Calculated properties

According to r2SCAN+rVV10, Sb(0001) deposited on Ta-terminated TaN(10−12) (tungsten carbide structure) has an interfacial work of separation of 2.23 J m⁻², a Young–Dupré contact angle of 0 degrees and a separation between the metal and substrate slabs of 1.89 angstrom.
According to r2SCAN+rVV10, MoSeS3Cl (space group P-1) has an electron band mass of 1.20 m₀.